Calculated properties

Cu4VSCl6 (space group F-43m, No. 216) was studied in PBEsol, harmonic, where its upper bound over lower bound of the lowest phononic bandgap from DFT-PBEsol (taken as 1 without a gap) equals 1.53, its PBEsol zero-point energy equals 31.8 meV per atom and its vibrational contribution to the entropy at T = 298 K from DFT-PBEsol equals 433 J/(mol K). ordered In0.5Ga0.5N (space group R3m, No. 160) was studied in PET-OMAD-S (machine-learned potential), where its entropy at 298.15 K equals 40.06 J/(mol K). Within a learned potential, harmonic, on a structure that the potential relaxed and DFT didn't, KSrAs (space group P6_3/mmc, No. 194) (element: Sr) is found to have a first phononic band gap edge ratio from a machine-learned interatomic potential (upper/lower, 1 when there is no gap) of 1, a zero-point energy from a machine-learned potential of 21.1 meV per atom, a vibrational contribution to the entropy at T = 298 K (ML potential) of 126.0 J/(mol K), a Sr-projected average phonon frequency ⟨ω⟩ (ML potential) of 105 cm-1 and an rms displacement of Sr along one axis at 298 K from a machine-learned potential of 0.118 angstrom. zinc-blende cadmium selenide (CdSe) was studied in PET-OMAD-S (machine-learned potential), where its mean linear expansion coefficient α at 300 K equals 3.264 ppm/K, its average Grüneisen parameter at 300 K equals 0.354, its Cp at 300 K equals 48.20 J/(mol K) and its entropy at 298.15 K equals 86.46 J/(mol K). Experimentally, CdSe (P63mc) has a linear thermal expansion coefficient of 3.8 10⁻⁶/K (300 K) and a heat capacity of 49.8 J/(mol K) (300 K). Experimentally, CdSe (hexagonal, P63mc) has a standard entropy of 83.3 J/(mol K) (298 K).